According to r2SCAN+rVV10, a-SiB:H (37 at.% Si, 35 at.% B and 28 at.% H, mass density 2.081 g cm⁻³) (remark: a learned potential made the glass) has a pressure P of 3.2 GPa.

At the r2SCAN+rVV10 level, a-BN:H (37 at.% B, 31 at.% N and 32 at.% H, mass density 2.618 g cm⁻³) (remark: a learned potential made the glass; the glass is under strong stress) shows a pressure P of 21.6 GPa.

At the r2SCAN+rVV10 level, a-SiB₁.₃₂₆ (mass density 2.421 g cm⁻³) (remark: a learned potential made the glass) shows a pressure P of -2.5 GPa.

According to r2SCAN+rVV10, a-SiBN:H (10 at.% Si, 20 at.% B, 30 at.% N and 40 at.% H, mass density 1.727 g cm⁻³) (remark: a learned potential made the glass) has a pressure P of 1.5 GPa.